Simulation summary

cubic AlRe2Ta (space group Fm-3m) | r2SCAN | V/N: 15.2 Å³ per atom